Computed values

chalcopyrite copper gallium sulfide by PET-OMat-S (machine-learned potential) → conventional cell volume (16 atoms) 305.7 Å³
hexagonal AuPtCa₂P₂ [P6̄m2] by r²SCAN → conventional cell volume (Z = 1) 122.4 Å³
NaMg2GaO4 [I-42m] by optPBE-vdW → unit cell volume (Z = 2) 204.6 Å³
trigonal HgCdBeSe₃ [P3m1] by GGA-PBEsol → unit cell volume 146.1 Å³, number of atoms in the cell 6
BiSb3Te6 [R3m] by PBE+D3(BJ) → unit-cell volume (hexagonal axes) 959.9 Å³, number of formula units Z 3
hexagonal Ir₆WTi [P6̄m2] by SevenNet-0 (machine-learned potential) → volume of the conventional unit cell 117.9 Å³, number of formula units Z 1
rhombohedral Al₂In₃As₅ [R3m] by PET-OMat-S (machine-learned potential) → conventional cell volume (hexagonal axes) 812.4 Å³, number of formula units Z 3
triclinic AuGe₁₆F₃₁ [P1] by r²SCAN+D4 → unit cell volume 773.8 Å³, number of formula units Z 1
TlSe-type thallium indium ditelluride by PET-OMAD-S (machine-learned potential) → unit cell volume 504.7 Å³, number of formula units Z 4
BaLuYSn2Se [Pmmn] by DFT-LDA → unit-cell volume 330.5 Å³, number of atoms in the cell 12
δ-hafnium nitride by WC → unit cell volume (8 atoms) 91.88 Å³, volume per atom 11.49 Å³
LuAlSe3 [Cmc21] by r²SCAN+rVV10 → volume of the conventional unit cell (Z = 4) 528.0 Å³